Calculated properties

With r2SCAN+rVV10, we obtain for magnesium mercury zinc selenide (Mg₂HgZnSe₄) in I4̄2m (at 300 K) a wavenumber below which vibrational modes carry 50% of the heat current of 28 cm-1 and a wavenumber below which vibrational modes carry 90% of the heat current of 104 cm-1.
Calculations on AlSnO(BO₃) in Pnma (at 600 K) with r2SCAN meta-GGA yield a wavenumber below which vibrational modes carry 50% of the heat current of 66 cm-1 and a wavenumber below which vibrational modes carry 90% of the heat current of 338 cm-1.